We ran r2SCAN+rVV10 on Zn2OF2 [P-3m1] and found that its net moment per formula unit is 0.00 μB.
We ran r²SCAN on Zr4CN [Imma] (remark: the magnetic order is undecided) and found that its net moment per formula unit is 0.44 μB.
When Ti3TlNi4O12 [R-3] is calculated with PBE+U (remark: another spin order may be lower), the net moment per formula unit is 7.0 μB.
When Sc₂CoIn [P4/mmm, no. 123] is calculated with r²SCAN (remark: the magnetic order is undecided), the net moment per formula unit is 1.01 μB.
When Sn₂Sb₂Se₅ [Pnma, no. 62] is calculated with r²SCAN, the net moment per formula unit is 0.00 μB.
We ran r2SCAN+rVV10 on Pb₈Sn₇IrTe₁₆ [Cm, no. 8] and found that its net moment per formula unit is 0.00 μB.
When AuTaSbS₅ [C2/m, no. 12] is calculated with r2SCAN+rVV10, the net moment per formula unit is 0.00 μB.
We ran PBEsol on TaFeGe [Pnma] and found that its net moment per formula unit is 0.00 μB.